{"formula": "YbPdAl2", "sg": "Cmcm", "xc": "DFT-r2SCAN", "theoretical band gap [eV]": 0.0}